DFT results

| Formula | Symmetry | System | Method | Remark | Result |
|---|---|---|---|---|---|
| Ca2Ga2O5 | Ima2 | holes | HSE06+SOC | - | S at carrier concentration 1e+18 cm⁻³ and T = 900 K 695 μV/K; S at carrier concentration 1e+19 cm⁻³ and T = 900 K 497 μV/K; S at carrier concentration 1e+20 cm⁻³ and T = 900 K 299 μV/K; S at carrier concentration 1e+21 cm⁻³ and T = 900 K 109 μV/K |
| Pd3Au2Zn | Cmmm | - | r²SCAN | - | main component Vzz of the EFG tensor at Zn -0.14 ×10²¹ V/m²; asymmetry parameter η of the Zn EFG tensor 0.94; abs(CQ) for Zn 0.404 MHz; highest Zn NQR frequency 0.108 MHz |
| TaRu3Al2 | P4/mmm | - | HSE | - | computed band-gap energy 0.0 eV |
| Y2Co2Cu | Immm | in the Y2Ir2Cu lattice | GGA-PBEsol | - | computed band-gap energy 0.0 eV |
| InGa6 | P4/nbm | - | r²SCAN | - | colour parameter L* 94; redness (a*) 0.00; b* coordinate in CIELAB colour space 0.00; colour coordinate C* (CIELAB) 0.00 |
| BaAg2SnSe3S | P1 | - | r2SCAN+SOC | The undoped crystal's own electrons and holes change the coefficient by 10 μV/K or more up to 10¹⁸ per cm³ at 600 K and up to 10¹⁹ at 900 K, and the second set's often at heavier doping and lower temperature too. Those values hang on the gap, and on giving electrons and holes the same relaxation time. r2SCAN usually makes a gap too narrow. HSE06 gives these bands a gap of 0.98 eV | undoped Seebeck coefficient along the best-conducting direction at room temperature -260 μV/K; undoped Seebeck coefficient along the best-conducting direction at 600 K -145 μV/K; undoped Seebeck coefficient along the best-conducting direction at 900 K -73 μV/K; undoped Seebeck coefficient along the second-best conducting direction at room temperature 28 μV/K; undoped Seebeck coefficient along the second-best conducting direction at 600 K 47 μV/K; undoped Seebeck coefficient along the second-best conducting direction at 900 K 88 μV/K |
| MgAlB4 | Pbam | - | r²SCAN | - | volume per atom 9 Å³/atom |
| V2CoSi | Ama2 | - | r²SCAN | - | V 3d orbital occupancy per atom 4.1; occupied V 3d band center relative to the Fermi level -2.17 eV; Co 3d orbital occupancy per atom 7.9; occupied Co 3d band center relative to the Fermi level -2.60 eV; Si 3p orbital occupancy per atom 3.2; occupied Si 3p band center relative to the Fermi level -4.29 eV |
| Bi5Al3Cl12 | R-3c | - | r2SCAN+rVV10 | - | electron effective mass in the ab plane 5.7 m0; electron effective mass along the c axis 5.4 m0 |
| NaAg2CeCl6 | P2_1/c | - | r2SCAN+U | - | main component Vzz of the EFG tensor at Na 0.53 ×10²¹ V/m²; asymmetry parameter η of the Na EFG tensor 0.60; abs(CQ) for Na 1.33 MHz; highest Na NQR frequency 0.704 MHz; main component Vzz of the EFG tensor at Ag -6.96 ×10²¹ V/m²; asymmetry parameter η of the Ag EFG tensor 0.64 |
| amorphous SiO2/largely crystalline HfO2 stack with an Sr–Tc oxide layer, 75% Sr and 25% Tc | - | - | r²SCAN | a learned potential made the glass | threshold voltage shift -0.883 V; additional thickness 3.328 Å; per-cation energy referenced to the corresponding crystalline oxide -0.863 eV |
| K3FeOs2O9 | P-3m1 | - | r2SCAN+U | - | density of states at the Fermi energy 0.33 per eV per atom |
| alpha-NaFeO2-type SrHfN2 | - | - | GW (G₀W₀@r2SCAN) | - | computed direct gap Eg,dir 1.555 eV |
| Sc3Ru2Ga | P4/mmm | - | r²SCAN | - | average interband ε₂ between 800 and 2500 nm 21 |
| SnF4(001) (I4/mmm)/ThOSe(001) (P4/nmm) | - | - | r2SCAN+rVV10 with HSE06 band edges | - | valence band offset ΔEv (positive if lower in the substrate) -5.61 eV; conduction band offset ΔEc (positive if lower in the substrate) -1.38 eV |
| Sr2ZnBiSb | Cmc21 | - | r2SCAN shifted to the HSE06 gap+SOC | - | long-wavelength index of refraction 3.61; high-frequency dielectric constant 13.0; 589 nm refractive index 4.23; Δn (long-wavelength limit) 0.112; optical anisotropy Δn (589 nm) 0.291; E_onset (direct absorption, α = 1/μm) 0.40 eV |